Simulation summary

Task: estimate the r²SCAN+rVV10 result for tetragonal Cu3TiP2 in #123.
Answer: volume of the conventional unit cell 76.98 Å³ and number of atoms in the cell 6